[DFT-PBE] trigonal PbSi5C6 (space group P3m1): conventional cell volume (12 atoms) = 140.4 Å³, volume per atom = 11.70 Å³